Simulation summary

Boltzmann equation in r2SCAN+U predicts that CaVO₂ (R-3m) has a share of the lattice thermal conductivity that is tunnelling between modes at 300 K by the Boltzmann equation in r2SCAN+U of 0.38 % and a mean width of the phonons, as a share of their frequency, in r2SCAN+U at 300 K of 0.7 %.